Calculated properties

- CrCo3Te4Br4 (P1, #1): optB88-vdW (remark: another spin order may be lower) total spin moment 3.0 μB per formula unit
- RbBaPS4 (Pnma, #62): r2SCAN total spin moment 0.00 μB per formula unit
- Th2GeH3 (P-3m1, #164): r2SCAN total spin moment 0.00 μB per formula unit
- MoCoSi (F-43m, #216): r2SCAN (remark: another spin order may be lower) total spin moment 0.89 μB per formula unit
- Hf3SiO8 (P-43m, #215): HSE06 total spin moment 0.00 μB per formula unit
- HfNi5Pt5ZnAl8 (I-4, #82): r2SCAN total spin moment 0.00 μB per formula unit
- VMo2O6 (P42/mnm): r2SCAN total spin moment 0.00 μB per formula unit
- CsPbHfF7 (C2/c, #15): PBE total spin moment 0.00 μB per formula unit
- HfV2Se6 (C2/m, #12): rev-vdW-DF2 total spin moment 1.90 μB per formula unit
- KLiNiF6 (F-43m, #216): r2SCAN+U total spin moment 0.00 μB per formula unit
- ScOCl (Pmmn): r2SCAN+D4 total spin moment 0.00 μB per formula unit
- RbCuZrTe3 (P21/m, #11): r2SCAN+rVV10 total spin moment 0.00 μB per formula unit
- ZnMnO2 (I41/amd): HSE06 total spin moment 0.00 μB per formula unit
- CrCo5 (Cmmm): rev-vdW-DF2+SOC (remark: doubtful; another spin order may be lower) total spin moment 3.34 μB per formula unit
- Ti5Te8 (C2/m, #12): r2SCAN+rVV10 total spin moment 0.00 μB per formula unit
- Mn3Al8O18 (P-1, #2): r2SCAN+U (remark: the magnetic order is undecided) total spin moment 9.00 μB per formula unit
- LiPb5MnTa6S13 (R3m): r2SCAN (remark: the magnetic order is undecided) total spin moment 0.00 μB per formula unit
- Cd4BeTe5 (I-4, #82): HSE06 total spin moment 0.00 μB per formula unit
- Pd3AgCoIn (P3m1, #156): SCAN (remark: another spin order may be lower) total spin moment 2.10 μB per formula unit
- RbAuS (Cmcm, #63): r2SCAN+rVV10 total spin moment 0.00 μB per formula unit
- Cd15PdTe15 (Pmn21, #31): r2SCAN total spin moment 0.00 μB per formula unit
- BiGaO3 (Pcca, #54): r2SCAN+rVV10 total spin moment 0.00 μB per formula unit
- MgCe2Cu2 (P4/mbm, #127): LDA (VWN) total spin moment 0.34 μB per formula unit
- URe4B4 (P42/nmc, #137): r2SCAN total spin moment 0.00 μB per formula unit